Calculated properties

Task: estimate the GGA-PBEsol result for ZrAgSi (P-6m2, No. 187).
Answer: unit cell volume (3 atoms) 51.22 Å³

Q: What does DFT-LDA give for ordered In0.25Ga0.75Te (P3m1, No. 156)?
A: The unit cell volume is 239.2 Å³, the number of atoms in the cell is 8 and the volume per atom is 29.90 Å³.

Task: estimate the r²SCAN result for Zr2TiN4 (Pnma, No. 62).
Answer: cell volume (Z = 4) 317.0 Å³

Task: estimate the GGA-PBEsol result for Hf5TaN6 (P2/m, No. 10).
Answer: cell volume V (Z = 1) 134.0 Å³

Q: What does r2SCAN+rVV10 give for ordered K0.5Na0.5H (R-3m, No. 166)?
A: The unit-cell volume (hexagonal axes, 12 atoms) is 211.9 Å³ and the volume per atom is 17.66 Å³.

Q: What does PET-MAD-S 1.6 (machine-learned potential) give for Pb3S2Se (P-3m1)?
A: The conventional cell volume (6 atoms) is 166.0 Å³.

Q: What does r²SCAN give for CdHgZn2Te4 (Pm, No. 6)?
A: The volume of the conventional unit cell (8 atoms) is 253.6 Å³.

Q: What does optB86b-vdW give for PdPtI4 (P-1)?
A: The unit cell volume is 391.8 Å³, the number of formula units Z is 2 and the volume per atom is 32.65 Å³.

Q: What does HSE give for VO (C2/m, No. 12)?
A: The unit cell volume (12 atoms) is 118.2 Å³ and the volume per atom is 9.850 Å³.

Task: estimate the GGA-PBEsol result for K2RuCl6 (P-3m1).
Answer: cell volume V 227.0 Å³, number of formula units Z 1 and volume per atom 25.22 Å³

Task: estimate the r2SCAN+rVV10 result for MoH5C9O3F3 (P1, No. 1).
Answer: cell volume V (21 atoms) 240.9 Å³

Q: What does MACE-MPA-0 (machine-learned potential) give for La2GeMoO8 (I-4, No. 82)?
A: The volume of the conventional unit cell (Z = 2) is 335.6 Å³.

Task: estimate the GGA-PBEsol result for Hg6S5Se (P-4m2, No. 115).
Answer: volume of the conventional unit cell 311.0 Å³, number of atoms in the cell 12 and volume per atom 25.92 Å³

Task: estimate the r2SCAN+rVV10 result for NaBiS2 (R-3m, No. 166).
Answer: volume of the unit cell (hexagonal axes, Z = 3) 280.7 Å³

Q: What does r2SCAN+rVV10 give for Ga3P4 (P3, No. 143)?
A: The unit cell volume (Z = 6) is 831.2 Å³.

Task: estimate the MACE-MPA-0 (machine-learned potential) result for Mg4ZnCdO6 (C2).
Answer: unit cell volume (24 atoms) 250.3 Å³

Task: estimate the r2SCAN+D3(BJ)-ATM result for Nb2Ta3V (R-3m, No. 166).
Answer: cell volume V (hexagonal axes) 319.0 Å³ and number of atoms in the cell 18

Q: What does GGA-PBE give for LaMn2NiIn6 (Pmmn, No. 59)?
A: The unit cell volume (20 atoms) is 432.2 Å³.

Task: estimate the PET-OMat-S (machine-learned potential) result for Ta3CN2 (Amm2).
Answer: cell volume V 140.9 Å³ and number of formula units Z 2

Task: estimate the MACE-MPA-0 (machine-learned potential) result for Al2O3 (R3m).
Answer: volume of the unit cell (hexagonal axes) 139.5 Å³ and number of atoms in the cell 15

Task: estimate the GGA-PBEsol result for Au3Sn2Sb (C2/c).
Answer: volume of the unit cell 593.7 Å³ and number of formula units Z 4

Q: What does GGA-PBE give for AcPuSn (I4/mmm, No. 139)?
A: The volume of the conventional unit cell is 407.2 Å³, the number of atoms in the cell is 12 and the volume per atom is 33.93 Å³.

Task: estimate the HSE result for Li2HgSiSe4 (I-42m).
Answer: cell volume 383.5 Å³, number of atoms in the cell 16 and volume per atom 23.97 Å³

Q: What does r2SCAN+rVV10 give for SrSiAs2 (I-42d)?
A: The volume of the unit cell (16 atoms) is 400.6 Å³ and the volume per atom is 25.04 Å³.